Calculated properties

Ga2Te3 in I41md; LDA; unit cell volume: 658.1 Å³; number of atoms in the cell: 20; volume per atom: 32.90 Å³